Calculated properties

- La$_{2}$Ir$_{3}$GaGe$_{4}$ (P-4m2, no. 115): r²SCAN unit cell volume (10 atoms) 191.4 Å³
- Y$_{2}$MgPd$_{3}$ (P-3m1, no. 164): r²SCAN unit cell volume (Z = 2) 237.8 Å³
- Sr2LaFe2O7 (I4/mmm): r2SCAN+U unit cell volume (24 atoms) 305.5 Å³
- BaPbCaWO$_{6}$ (I-4, no. 82): MACE-MPA-0 (machine-learned potential) unit cell volume 302.0 Å³, number of atoms in the cell 20